First-principles data

CuAuGe [I-4m2] | r2SCAN meta-GGA | formation energy: 0.06 eV per atom